{"compound": "GaLa2Te", "space_group": "P4/mmm", "method": "AM05", "conventional cell volume [Å³]": 126.5, "number of formula units Z": 1}
{"compound": "Sc3AlO6", "space_group": "R3", "method": "SevenNet-l3i5 (machine-learned potential)", "unit cell volume (hexagonal axes, 30 atoms) [Å³]": 332.5}
{"compound": "Pb8Ge7RuF48", "space_group": "P-1", "method": "PBE0", "unit cell volume (Z = 1) [Å³]": 1032, "volume per atom [Å³]": 16.12}
{"compound": "ScOBr", "space_group": "R-3m", "method": "r2SCAN+D4", "cell volume V (hexagonal axes) [Å³]": 321.5, "number of atoms in the cell": 18, "volume per atom [Å³]": 17.86}
{"compound": "ZrGeO4", "space_group": "P4/nbm", "method": "PBEsol", "unit cell volume (Z = 2) [Å³]": 123.1}
{"compound": "Y4Te7", "space_group": "P-42m", "method": "r2SCAN+rVV10", "volume of the conventional unit cell (11 atoms) [Å³]": 329.4, "volume per atom [Å³]": 29.95}
{"compound": "MgScSi", "space_group": "Cmcm", "method": "r²SCAN", "unit cell volume (Z = 4) [Å³]": 240.5}
{"compound": "AlInAgSe4", "space_group": "I-4", "method": "r2SCAN+rVV10", "unit cell volume (14 atoms) [Å³]": 365.5}
{"compound": "Ni2Ti", "space_group": "Fd-3m", "method": "MS1", "unit cell volume (24 atoms) [Å³]": 291.3}
{"compound": "BeNiCo3B3", "space_group": "Pmn2_1", "method": "PBEsol", "cell volume V (Z = 2) [Å³]": 124.2}
{"compound": "Na3ZnB5O10", "space_group": "P21/c", "method": "r²SCAN", "volume of the unit cell [Å³]": 851.2, "number of atoms in the cell": 76, "volume per atom [Å³]": 11.20}
{"compound": "Li2BaSiTe3Se", "space_group": "Cm", "method": "PBEsol", "unit cell volume [Å³]": 460.7, "number of formula units Z": 2}
{"compound": "Sc3Pt8Ga19", "space_group": "P63/mmc", "method": "r²SCAN", "cell volume [Å³]": 1010, "number of formula units Z": 2}
{"compound": "ordered In0.2Ga0.8As0.6Sb0.4", "space_group": "Cm", "method": "PBEsol", "unit cell volume (20 atoms) [Å³]": 520.5}
{"compound": "C2N2Se3", "space_group": "Pnma", "method": "r2SCAN+D4", "cell volume V [Å³]": 595.0, "number of atoms in the cell": 28}
{"compound": "BiSnAu", "space_group": "F-43m", "method": "r²SCAN", "volume of the unit cell (Z = 4) [Å³]": 326.1}